With DD-r2SCANH with spin-orbit coupling, we obtain for orthorhombic GeF2 [P2_12_12_1] a DD-r²SCANH direct–fundamental gap difference E_g,dir − E_g of 0.41 eV.
With PW91, we obtain for a (100) slab of marcasite-type RuSb2 [Pnnm] (15.0 Å slab) a WF of 4.60 eV.